Simulation summary

With DFT-r2SCAN, we obtain for a neutral iron vacancy defect (Vac_{Fe}) in Fe6Ge5 (space group C2/m) (4e site (0.25, 0.25, 0), under Fe-rich conditions) an energy of formation of 0.44 eV.

With DFT-HSE06, we obtain for a neutral sulfur-on-silicon antisite (S_{Si}) in Ba2SiS4 (space group Ama2) (pure-element reservoirs, 28-atom supercell) an energy of formation of 4.54 eV.

With AM05, we obtain for a neutral yttrium-on-lanthanum antisite (Y_{La}) in LaYAl2 (space group Fm-3m) (pure-element reservoirs, 32-atom supercell) (remark: doubtful: it includes the strain energy of another functional's geometry) an energy of formation of -0.05 eV.

With DFT-r2SCAN, we obtain for a neutral hydrogen interstitial (H_{i}) in Mn2NiGe (space group P4/mmm) (pure-element reservoirs, 32-atom supercell) an energy of formation of -0.03 eV.

Calculations on a neutral Sc-on-Rh antisite in MgScRhPt (space group F-43m) (32-atom cell, from the pure elements) with DFT-PBEsol yield an energy of formation of 1.57 eV.

Calculations on a neutral fluorine vacancy defect (Vac_{F}) (site 2 of 2) in CsRb2BiF6 (space group R3) (pure-element reservoirs, 40-atom supercell) with SevenNet-l3i5 (machine-learned potential) yield an energy of formation of 4.05 eV.

Calculations on a neutral Se vacancy in W2SeS3 (space group Pm) (Se-rich) with r2SCAN+rVV10 yield an energy of formation of 2.78 eV.

Calculations on a neutral calcium-on-magnesium antisite (Ca_{Mg}) (14-fold site) in CaMg6Cu6 (space group P6/mmm) (pure-element reservoirs, 39-atom supercell) with PET-MAD-S 1.6 (machine-learned potential) yield an energy of formation of 0.32 eV.

With SG4, we obtain for a neutral selenium-on-lead antisite (Se_{Pb}) (next to 3 S and 3 Te) in ordered PbS0.375Se0.125Te0.5 (space group R-3m) (pure-element reservoirs, 32-atom supercell) (remark: doubtful: it includes the strain energy of another functional's geometry) an energy of formation of 1.73 eV.

With DFT-r2SCAN, we obtain for a neutral magnesium vacancy defect (Vac_{Mg}) in Mg2NiIr2Si (space group Cmcm) (Mg-rich) an energy of formation of 2.42 eV.

Calculations on a neutral hafnium vacancy defect (Vac_{Hf}) (site 2 of 3) in ordered HfSn0.5Ge0.5O4 (space group Pmmm) (pure-element reservoirs, 24-atom supercell) with MACE-MPA-0 (machine-learned potential) yield an energy of formation of 16.32 eV.

Calculations on a neutral gold vacancy defect (Vac_{Au}) in LaAuN (space group P4/nmm) (pure-element reservoirs, 24-atom supercell) with DFT (LDA) (remark: doubtful: it includes the strain energy of another functional's geometry) yield an energy of formation of 0.85 eV.

With DFT-PBEsol, we obtain for a neutral iron-on-chromium antisite (Fe_{Cr}) in CrFeNi6 (space group P4/mmm) (pure-element reservoirs, 32-atom supercell) an energy of formation of -0.31 eV.

Calculations on a neutral Pb vacancy (site 3 of 3) in Pb6CdTe7 (space group I4/mmm) (28-atom cell, from the pure elements) with DFT-PBEsol yield an energy of formation of 2.32 eV.

Calculations on a neutral tellurium vacancy defect (Vac_{Te}) in Sr7Cd4As4Te5 (space group R-3m) (Te-rich) with r2SCAN+rVV10 yield an energy of formation of 4.01 eV.

Calculations on a neutral hydrogen vacancy defect (Vac_{H}) in CH3CsN2O (space group P212121) (Wyckoff position 4a at (0.16, 0.23, 0.44), H-rich limit) with r2SCAN+rVV10 yield an energy of formation of 2.06 eV.

With DFT-PBEsol, we obtain for a neutral lithium vacancy defect (Vac_{Li}) (4-fold site) in Cs2Li2TiO4 (space group P-1) (pure-element reservoirs, 36-atom supercell) an energy of formation of 4.28 eV.

With AM05, we obtain for a neutral hafnium-on-potassium antisite (Hf_{K}) in K2HfPoO6 (space group Fm-3m) (pure-element reservoirs, 30-atom supercell) (remark: doubtful: it includes the strain energy of another functional's geometry) an energy of formation of -2.68 eV.

With r2SCAN+rVV10, we obtain for a neutral barium vacancy defect (Vac_{Ba}) in BaSb3 (space group C2/m) (Ba-rich) an energy of formation of 3.98 eV.

Calculations on a neutral Ni vacancy in MoNiP (space group P-62m) (Ni-rich) with DFT-r2SCAN yield an energy of formation of 0.83 eV.

With MACE-MPA-0 (machine-learned potential), we obtain for a neutral oxygen vacancy defect (Vac_{O}) (site 2 of 3) in BaGaP2O8 (space group C2/m) (pure-element reservoirs, 36-atom supercell) an energy of formation of -0.97 eV.

With r2SCAN+SOC, we obtain for a neutral antimony vacancy defect (Vac_{Sb}) in Ti4SiC2Sb (space group P-6m2) (pure-element reservoirs, 32-atom supercell) (remark: doubtful) an energy of formation of 0.55 eV.

With DFT-r2SCAN, we obtain for a neutral zirconium vacancy defect (Vac_{Zr}) in Zr5Sn3O (space group P63/mcm) (under Zr-rich growth conditions, lattice site 4d (1/3, 2/3, 0)) an energy of formation of 1.86 eV.

With DFT-HSE06, we obtain for a neutral native potassium interstitial (K_{i}) in KTiPSe5 (space group P-1) (pure-element reservoirs, 32-atom supercell) an energy of formation of -1.69 eV.